Computed values

formula, space group, system, method, remark, r2SCAN E_act for surface dissociation of CH4 (gas-phase initial state) [eV], kinetic barrier to dissociation of surface-bound CH4 with the r2SCAN meta-GGA [eV], r2SCAN transition-state energy for CH4 dissociation [eV]
LaAlN2, #62, (112) slab, DFT-r2SCAN, "on (112), C next to La, H to La and N", 0.56, 0.79, 0.56